Simulation summary

- GaN(000-1)/YCu2 interface: r2SCAN interfacial energy per unit area (γ_int) 0.23 J/m^2
- mercury cobalt thiocyanate in I-4: r2SCAN and HSE06 high-frequency dielectric constant 3.56, lattice contribution to the static dielectric constant 1.83, optical index n 1.89, birefringence Δn 0.218, reflectance in the transparent region below the gap 0.094, αe 31.1 Å³ per formula unit